compound; symmetry; functional; Weiss constant θ [K]
trigonal TlNiInF6; No. 149; r2SCAN+U; -0.99